CdPt3 (P4/mmm, no. 123) (constrained to the Pt3Au lattice) was studied in HSE06, where its density of states within about 0.2 eV of the Fermi level equals 0.635 states/eV per atom and its mean Fermi velocity equals 5.948 10⁵ m/s.

Within r2SCAN, CaMg(AsO4)F (C2/c) is found to have a highest mode slope of 5.1 cm-1/GPa, a highest mode Gruneisen parameter of 0.54, a least Gruneisen parameter of modes from 50 cm-1 of -0.4 and a bulk modulus of 91 GPa.

V_O in Ta3BiO9 (P21/m, no. 11) (at (0.09, 0.25, 0.98), Wyckoff 2e, for the growth condition that minimizes the defect's E_f) was studied in r2SCAN with HSE06 band edges (remark: further charges may be stable; By its imaginary polar vibration the perfect crystal would distort at 0 K, and these numbers are for the undistorted form), where its formation energy with Fermi level at valence band top (charge +2) equals -4.42 eV.

Electrons as charge carriers in C8H5N4NaO4 (P-1, no. 2) was studied in r2SCAN with spin–orbit coupling (remark: The electrons are so heavy that they may hop rather than move in bands, which the calculation assumes), where its Seebeck coefficient at 600 K (doping 1e+18 per cm³) equals -726 μV/K, its Seebeck coefficient at 600 K (doping 1e+19 per cm³) equals -528 μV/K, its Seebeck coefficient at 600 K (doping 1e+20 per cm³) equals -329 μV/K and its Seebeck coefficient at 600 K (doping 1e+21 per cm³) equals -126 μV/K.